Calculated properties

We ran HSE06 + spin-orbit coupling on conduction electrons in monoclinic Ga2S3 and found that its highest power factor over relaxation time (300 K) is 7.8 ×10¹⁰ W/(m K² s), its highest power factor over relaxation time (600 K) is 23 ×10¹⁰ W/(m K² s) and its highest power factor over relaxation time (900 K) is 40 ×10¹⁰ W/(m K² s).